Simulation summary

1. ScZr₃C₂S₂ (P3m1): DFT-r2SCAN ε_2 at 0.5 eV excluding the intraband (Drude) term 42, ε_2 at 0.75 eV excluding the intraband (Drude) term 18, ε_2 at 1 eV excluding the intraband (Drude) term 19, ε_2 at 1.25 eV excluding the intraband (Drude) term 19, ε_2 at 1.5 eV excluding the intraband (Drude) term 15, ε_2 at 2 eV excluding the intraband (Drude) term 8.8
2. Zr₄Al₃ (P6/mmm): DFT-r2SCAN mean on-site force constant Φ_ii of Zr 138 N/m, mean on-site force constant Φ_ii of Al 116 N/m